DFT results

Crystal  Symmetry  Functional  Total magnetic moment [μB per formula unit]
Ba2MnSbO6  I4/mmm, tetragonal  PBE  4.0
Hf2BN  R-3m, rhombohedral  r2SCAN  0.00